crystal, symmetry, functional, drop in electron drift velocity from its peak to its value at twice the peak field [%], maximum electron drift velocity [10⁷ cm/s], field strength at which the electron drift velocity rises to 90% of its maximum [kV/cm], Monte Carlo electron mobility along the field [cm²/Vs], electric field at peak electron drift velocity [kV/cm], electron ⟨E⟩ at 100 kV/cm [eV]
InGeS3, P-31m, ensemble Monte Carlo (on r²SCAN's valleys corrected by HSE06), 33, 1.449, 47, 350, 62, 0.505